First-principles data

At the DFT-r2SCAN level, cubic Tl2O3 shows a threshold photon energy ħω_ib for interband absorption of 0.37 eV, a solar absorptance at zero transmittance of 79 %, a visible light transmission (VLT) through a 10 nm film of 70 % and a mean ε2 over 800–2500 nm (interband only, no Drude term) of 1.9.